First-principles data

TlBaMnBr5 in C2/c was studied in r²SCAN+U+rVV10, where its average QTAIM charge of Tl equals 0.74 e, its average QTAIM charge of Ba equals 1.57 e, its average QTAIM charge of Mn equals 1.32 e and its average QTAIM charge of Br equals -0.72 e.

In5Ga2Sn4 in P2/m was studied in DFT (r2SCAN), where its average QTAIM charge of In equals 0.09 e, its average QTAIM charge of Ga equals -0.09 e and its average QTAIM charge of Sn equals -0.07 e.

Within DFT (r2SCAN), Y2CuZn7 in P-4m2 is found to have an average QTAIM charge of Y of 1.72 e, an average QTAIM charge of Cu of -0.49 e and an average QTAIM charge of Zn of -0.42 e.

NbMoAl6 in P4/mmm was studied in DFT (r2SCAN), where its average QTAIM charge of Nb equals -0.61 e, its average QTAIM charge of Mo equals -2.14 e and its average QTAIM charge of Al equals 0.46 e.

Within r²SCAN+U+rVV10, Cs2CaMnI6 in P-3m1 is found to have an average QTAIM charge of Cs of 0.86 e, an average QTAIM charge of Ca of 1.49 e, an average QTAIM charge of Mn of 1.20 e and an average QTAIM charge of I of -0.73 e.

Within r²SCAN+rVV10, Cs2AuVS4 in Fddd is found to have an average QTAIM charge of Cs of 0.83 e, an average QTAIM charge of Au of 0.06 e, an average QTAIM charge of V of 1.58 e and an average QTAIM charge of S of -0.82 e.

Within r²SCAN+rVV10, KCuSnTe3 in P2_1/m is found to have an average QTAIM charge of K of 0.80 e, an average QTAIM charge of Cu of 0.19 e, an average QTAIM charge of Sn of 0.91 e and an average QTAIM charge of Te of -0.63 e.

ScRu2Sn in P4/mmm was studied in DFT (r2SCAN), where its average QTAIM charge of Sc equals 1.55 e, its average QTAIM charge of Ru equals -0.95 e and its average QTAIM charge of Sn equals 0.35 e.

Within r²SCAN+rVV10, Cu6TiNbTe8 in P-4m2 is found to have an average QTAIM charge of Cu of 0.13 e, an average QTAIM charge of Ti of 1.46 e, an average QTAIM charge of Nb of 1.28 e and an average QTAIM charge of Te of -0.44 e.

CsPtNpS3 in Cmcm was studied in r²SCAN+rVV10, where its average QTAIM charge of Cs equals 0.81 e, its average QTAIM charge of Pt equals -0.10 e, its average QTAIM charge of Np equals 1.92 e and its average QTAIM charge of S equals -0.88 e.

Within DFT (r2SCAN), Li3Mn2TiSe6 in C2/m is found to have an average QTAIM charge of Li of 0.90 e, an average QTAIM charge of Mn of 1.21 e, an average QTAIM charge of Ti of 1.78 e and an average QTAIM charge of Se of -1.15 e.

Within DFT (r2SCAN), La4Pd12Ge in Im-3m is found to have an average QTAIM charge of La of 1.55 e, an average QTAIM charge of Pd of -0.53 e and an average QTAIM charge of Ge of 0.14 e.

Within r²SCAN+rVV10, CsCdBi in P4/nmm is found to have an average QTAIM charge of Cs of 0.66 e, an average QTAIM charge of Cd of 0.23 e and an average QTAIM charge of Bi of -0.90 e.

Within r²SCAN+rVV10, CoZnSb6 in C2/m is found to have an average QTAIM charge of Co of -0.22 e, an average QTAIM charge of Zn of 0.26 e and an average QTAIM charge of Sb of -0.01 e.

Within r²SCAN+U+rVV10, TlAgVI6 in C2 is found to have an average QTAIM charge of Tl of 0.62 e, an average QTAIM charge of Ag of 0.43 e, an average QTAIM charge of V of 1.42 e and an average QTAIM charge of I of -0.41 e.

Within DFT (r2SCAN), SrLaPt4 in F-43m is found to have an average QTAIM charge of Sr of 1.35 e, an average QTAIM charge of La of 1.58 e and an average QTAIM charge of Pt of -0.73 e.

Within DFT (r2SCAN), indium(II) sulfide in R3m is found to have an average QTAIM charge of In of 1.04 e and an average QTAIM charge of S of -1.04 e.

Within DFT (r2SCAN), Rb2Sc4O7 in P-31m is found to have an average QTAIM charge of Rb of 0.83 e, an average QTAIM charge of Sc of 2.05 e and an average QTAIM charge of O of -1.41 e.

ZrZn12 in I4/mmm was studied in DFT (r2SCAN), where its average QTAIM charge of Zr equals 1.43 e and its average QTAIM charge of Zn equals -0.12 e.

Au14ZnGa in Cmmm was studied in DFT (r2SCAN), where its average QTAIM charge of Au equals -0.11 e, its average QTAIM charge of Zn equals 0.72 e and its average QTAIM charge of Ga equals 0.76 e.

Fe17Ni12 in I-43m was studied in DFT (r2SCAN), where its average QTAIM charge of Fe equals 0.27 e and its average QTAIM charge of Ni equals -0.39 e.

Within DFT (r2SCAN), Mg2CuGa6 in C2/m is found to have an average QTAIM charge of Mg of 1.57 e, an average QTAIM charge of Cu of -0.56 e and an average QTAIM charge of Ga of -0.43 e.

Mg3Al2Si3O12 in Ia-3d was studied in DFT (r2SCAN), where its average QTAIM charge of Mg equals 1.79 e, its average QTAIM charge of Al equals 2.61 e, its average QTAIM charge of Si equals 3.31 e and its average QTAIM charge of O equals -1.71 e.

Within r²SCAN+rVV10, C9H6CoN6O2 in C2/m is found to have an average QTAIM charge of Co of 1.40 e, an average QTAIM charge of C of 0.46 e, an average QTAIM charge of O of -1.26 e, an average QTAIM charge of N of -0.62 e and an average QTAIM charge of H of 0.12 e.

Fe8Sn2B3 in Pmmn was studied in DFT (r2SCAN), where its average QTAIM charge of Fe equals 0.28 e, its average QTAIM charge of Sn equals -0.14 e and its average QTAIM charge of B equals -0.65 e.

Within DFT (r2SCAN), La6Ag2Zn in P-3m1 is found to have an average QTAIM charge of La of 0.68 e, an average QTAIM charge of Ag of -1.53 e and an average QTAIM charge of Zn of -1.05 e.

KSn2Cl5 in I4/mcm was studied in r²SCAN+rVV10, where its average QTAIM charge of K equals 0.88 e, its average QTAIM charge of Sn equals 1.32 e and its average QTAIM charge of Cl equals -0.70 e.

Within DFT (r2SCAN), Ca8Ag2Al in C2/m is found to have an average QTAIM charge of Ca of 1.12 e, an average QTAIM charge of Ag of -2.95 e and an average QTAIM charge of Al of -3.05 e.

Y2Pd3ZnSn4 in P-4m2 was studied in DFT (r2SCAN), where its average QTAIM charge of Y equals 1.74 e, its average QTAIM charge of Pd equals -1.05 e, its average QTAIM charge of Zn equals 0.03 e and its average QTAIM charge of Sn equals -0.09 e.

In4GeS4 in Pa-3 was studied in DFT (r2SCAN), where its average QTAIM charge of In equals 1.06 e, its average QTAIM charge of Ge equals -0.42 e and its average QTAIM charge of S equals -0.96 e.

YbRu4B4 in I4_1/acd was studied in DFT (r2SCAN), where its average QTAIM charge of Yb equals 1.59 e, its average QTAIM charge of Ru equals -0.16 e and its average QTAIM charge of B equals -0.23 e.

Sm2Cr2C3 in C2/m was studied in DFT (r2SCAN), where its average QTAIM charge of Sm equals 1.55 e, its average QTAIM charge of Cr equals 0.99 e and its average QTAIM charge of C equals -1.69 e.